DFT results

Calculations on hexagonal WMo3Te4S4 (space group #187) (absolute temperature 300 K) with r²SCAN+rVV10 (remark: metallic, and in good metals electrons carry most of the heat; the lattice part leaves out scattering by electrons, so may be too high) yield a lattice thermal conductivity (a) of 52 W/(m K), a lattice thermal conductivity (b) of 52 W/(m K) and a lattice thermal conductivity (c) of 0.94 W/(m K).
Calculations on orthorhombic BaAl2Te2Se2 (space group #66) (absolute temperature 300 K) with r²SCAN+rVV10 yield a lattice thermal conductivity (a) of 2.4 W/(m K), a lattice thermal conductivity (b) of 1.1 W/(m K) and a lattice thermal conductivity (c) of 1.1 W/(m K).
With r2SCAN, we obtain for half-Heusler ZrNiGe (absolute temperature 300 K) a lattice thermal conductivity of 20 W/(m K), an isotopically pure lattice thermal conductivity of 24 W/(m K), a lattice thermal conductivity in 100 nm grains of 13 W/(m K), a lattice thermal diffusivity of 8.8 mm²/s, an isochoric heat capacity of 2.29 MJ/(m³ K) and a heat capacity weighted anharmonic linewidth percent of frequency of 0.43.
Calculations on RbGd2CuS4 (space group Cmcm) (at 600 K) with r2SCAN yield a lattice thermal conductivity (a) of 2.0 W/(m K), a lattice thermal conductivity (b) of 1.1 W/(m K) and a lattice thermal conductivity (c) of 1.3 W/(m K).